Simulation summary

HSE06 gives Cr_i in hawleyite (CdS) (remark: further charges may be stable) an emission width at 300 K (hole capture at charge +1) of 0.41 eV.
r2SCAN predicts that VRuNiPt [Pmmm, No. 47] has a volume of 13.0 Å³ per atom.
r2SCAN gives CuVF6 [P-1, No. 2] a shear modulus of 27.0 GPa, a Young's modulus of 62.2 GPa, a Poisson ratio of 0.15, a density of 3.91 g/cm³, a hydrostatic bulk modulus of 24.5 GPa and a universal anisotropy index of 3.6.
r2SCAN+rVV10 predicts that Mo3Ga3Si2As [C2] has a net moment of 0.00 μB per atom.
r2SCAN gives ScNiSn [P-62m, No. 189] an interband ε2 (0.5 eV) of 1.6, an interband ε2 (0.75 eV) of 8.2, an interband ε2 (1 eV) of 37, an interband ε2 (1.25 eV) of 30, an interband ε2 (1.5 eV) of 28 and an interband ε2 (2 eV) of 23.
r2SCAN gives InSe2O5F [C2221, No. 20] a nearest neighbours (Se–O) of 1.67 Å and a nearest neighbours (In–F) of 2.12 Å.
rev-vdW-DF2 predicts that L12 VRh3 (uniaxially strained by +0.75% along [111]) has a computed band gap of 0.00 eV.
r2SCAN+rVV10 gives La5Al2Te2 [Cmce, No. 64] an elastic constant (C11) of 86.4 GPa, an elastic constant (C12) of 32.6 GPa, an elastic constant (C13) of 31.5 GPa, an elastic constant (C22) of 85.1 GPa, an elastic constant (C23) of 34.9 GPa and an elastic constant (C33) of 83.0 GPa.
MVS gives AlB2AsPSb [Cm, No. 8] (remark: doubtful) a mean electron mass of 0.31 electron masses.
r2SCAN gives Y5Rh2Ag [I4/mcm, No. 140] a shear modulus of 17.1 GPa, a Young's modulus of 47.1 GPa, a Poisson ratio of 0.38, a density of 6.33 g/cm³ and a hydrostatic bulk modulus of 64.3 GPa.
HSE06 predicts that Rb4SnSiS6 [Cm] has a computed least direct gap of 3.46 eV, a computed band gap with spin-orbit coupling of 3.46 eV and a computed least direct gap with spin-orbit coupling of 3.46 eV.
HSE06+D3 gives TiSe2Br2 [C2/m, No. 12] a density of 4.676 g/cm³, a mean distance to the nearest neighbour of 2.458 Å, a lattice constant a of 6.634 Å, a lattice constant b of 11.85 Å, a lattice constant c of 7.196 Å and a β of the conventional cell of 113.3 °.
HSE06 + spin-orbit coupling gives BaCdPF [P4/nmm] a undoped carriers of each sign (900 K) of 7.5e+14 per cm³.
r2SCAN gives BaY2Si2S8 [Cc, No. 9] an elastic constant (C46) of 4.2 GPa.
r2SCAN+rVV10 gives Pb2ScPaS6 [R3, No. 146] a field gradient Vzz (Sc) of 0.58 ×10²¹ V/m², a field gradient's asymmetry (Sc) of 0.00, a quadrupole coupling size (Sc) of 3.09 MHz, a highest NQR line (Sc) of 0.662 MHz, a field gradient Vzz (Pa) of 5.86 ×10²¹ V/m² and a field gradient's asymmetry (Pa) of 0.00.
r2SCAN+rVV10 gives DyNiAl2 [Cmcm] a highest plasma frequency of 4.76 eV and a ratio of the highest to the middle plasma frequency of 1.3.
r2SCAN gives Na3LiCe2S6 [C2/m, No. 12] an energy above hull of 8 meV/atom, a cohesive energy of 4.33 eV/atom and a density of 3.33 g/cm³.
r2SCAN predicts that La2Ru [Pnma, No. 62] has a plasma frequency of 2.56 eV, a rms Fermi velocity of 3.36 ×10⁵ m/s, a resistivity times mean free path of 26.5 ×10⁻¹⁶ Ω m², a lowest plasma frequency of 2.48 eV, a highest plasma frequency of 2.61 eV and a resistivity times mean free path along best axis of 24.7 ×10⁻¹⁶ Ω m².
r2SCAN predicts that Sc2Cu2Ga [P4/mbm, No. 127] has a plasma frequency of 4.56 eV, a rms Fermi velocity of 4.38 ×10⁵ m/s, a resistivity times mean free path of 11.0 ×10⁻¹⁶ Ω m², a lowest plasma frequency of 3.77 eV, a highest plasma frequency of 5.82 eV and a resistivity times mean free path along best axis of 6.73 ×10⁻¹⁶ Ω m².
r2SCAN gives ZrMoZn4 [F-43m] a permittivity at 633 nm (ε1) of 7.4 and a permittivity at 633 nm (ε2) of 24.
r2SCAN with HSE06 band edges gives S on Si's site in Ag10Si3S11 [P-1] (site 2i at 0.3 0.51 0.3, in the growth that favours it most) (remark: further charges may be stable) a formation energy with Fermi level in mid gap of 1.93 eV.
r2SCAN predicts that Mn5Ga3 [Cmmm, No. 65] has a log moment slope with log volume of 0.97 and a hydrostatic bulk modulus of 78.4 GPa.
r2SCAN gives Ba2Cu(AsO4)2 [C2/m] a hole mass (at 3° from a) of 9.5 m_e, a hole mass (along b) of 20 m_e and a hole mass (at 3° from the normal to the ab plane) of 41 m_e.
r2SCAN predicts that Na4Pt3 [P6/mmm, No. 191] has a mean Bader charge (Na) of 0.76 e and a mean Bader charge (Pt) of -1.01 e.